Simulation summary

Task: estimate the PET-OMat-S (machine-learned potential) result for TiW (Pm-3m).
Answer: unit cell volume 32.10 Å³ and number of formula units Z 1

Task: estimate the PBEsol result for ZrHfSi2C4 (No. 156).
Answer: unit cell volume 104.5 Å³ and number of atoms in the cell 8

Task: estimate the r2SCAN+U result for K3CoO4 (I-42m).
Answer: unit-cell volume (16 atoms) 287.8 Å³

Task: estimate the PET-OMat-S+D3(BJ) (machine-learned potential) result for ordered AlP0.4As0.6 (No. 44).
Answer: conventional cell volume (20 atoms) 434.1 Å³ and volume per atom 21.70 Å³

Q: What does r2SCAN+SOC give for SnZnAu2Mg (No. 156)?
A: The conventional cell volume is 98.59 Å³ and the number of atoms in the cell is 5.

Task: estimate the PBE result for Al3PAs2 (No. 156).
Answer: volume of the conventional unit cell (12 atoms) 272.0 Å³

Q: What does r²SCAN give for Zr4TaAl3 (I4/mcm)?
A: The unit-cell volume is 637.1 Å³ and the number of formula units Z is 4.

Q: What does PET-OMAD-S (machine-learned potential) give for Zr2V2B3 (C2/m)?
A: The volume of the unit cell is 187.7 Å³ and the number of atoms in the cell is 14.

Task: estimate the r2SCAN+rVV10 result for Sn2Cd (No. 166).
Answer: volume of the unit cell (hexagonal axes, Z = 3) 349.1 Å³

Q: What does PBEsol give for Lu3MoO6 (R-3)?
A: The unit-cell volume (hexagonal axes) is 792.7 Å³, the number of atoms in the cell is 60 and the volume per atom is 13.21 Å³.

Task: estimate the HSE06 result for NiY2Ge (No. 38).
Answer: volume of the conventional unit cell 173.8 Å³ and number of atoms in the cell 8

Task: estimate the PET-MAD-S 1.6 (machine-learned potential) result for NaO3At (No. 161).
Answer: cell volume (hexagonal axes, Z = 6) 463.8 Å³

Q: What does rev-vdW-DF2 give for indium monoselenide (InSe) (No. 63)?
A: The cell volume (16 atoms) is 481.1 Å³.

Q: What does PET-OMat-S (machine-learned potential) give for Pt5Pd7Nb4 (No. 8)?
A: The unit cell volume (32 atoms) is 504.6 Å³ and the volume per atom is 15.77 Å³.

Q: What does PBEsol give for zinc diarsenide (ZnAs2) (No. 164)?
A: The cell volume (Z = 1) is 55.19 Å³.

Q: What does r²SCAN give for LaAgO3 (Pbcm)?
A: The unit cell volume (Z = 4) is 299.8 Å³.

Task: estimate the HSE06+D3 result for CO2-III (Cmce).
Answer: conventional cell volume (Z = 4) 185.0 Å³

Q: What does HSE06 give for Na2TlPO4 (I-42m)?
A: The unit-cell volume (Z = 2) is 236.5 Å³.

Q: What does PBE give for Sn6Cu5Au (No. 12)?
A: The unit-cell volume is 483.5 Å³ and the number of atoms in the cell is 24.

Task: estimate the EAM (force field) result for NiPt2Fe (No. 10).
Answer: unit-cell volume (4 atoms) 50.59 Å³

Task: estimate the PBEsol result for MnO2 (Fd-3m).
Answer: unit-cell volume 513.6 Å³ and number of atoms in the cell 48

Task: estimate the PBEsol result for CaCuO2 (P4/mmm).
Answer: unit cell volume (4 atoms) 46.10 Å³

Task: estimate the N12 result for AuLaS2 (No. 51).
Answer: unit cell volume (Z = 2) 196.0 Å³ and volume per atom 24.51 Å³

Q: What does r2SCAN+rVV10 give for Zn4MnZr (No. 216)?
A: The volume of the conventional unit cell (Z = 4) is 357.3 Å³.

Task: estimate the r²SCAN result for IrMgO4 (No. 65).
Answer: unit-cell volume (12 atoms) 129.7 Å³

Task: estimate the MACE-MPA-0 (machine-learned potential) result for RhCoZr2 (No. 65).
Answer: volume of the conventional unit cell 275.0 Å³ and number of atoms in the cell 16

Q: What does r²SCAN give for AcKCl4 (No. 123)?
A: The volume of the unit cell is 183.6 Å³ and the number of atoms in the cell is 6.

Q: What does r²SCAN give for BeKAs (No. 12)?
A: The unit cell volume (Z = 4) is 293.3 Å³.

Task: estimate the PBE+D3(BJ) result for Ga4TeSe2S (No. 160).
Answer: unit cell volume (hexagonal axes) 598.1 Å³ and number of formula units Z 3

Task: estimate the PET-OMAD-S (machine-learned potential) result for YAlO3 (Imma).
Answer: unit cell volume 201.9 Å³, number of atoms in the cell 20 and volume per atom 10.09 Å³

Task: estimate the PBE result for AuNi2Ti (No. 225).
Answer: unit cell volume (Z = 4) 218.7 Å³

Task: estimate the MACE-MPA-0 (machine-learned potential) result for NbHfPbCaO6 (No. 129).
Answer: cell volume 275.7 Å³ and number of atoms in the cell 20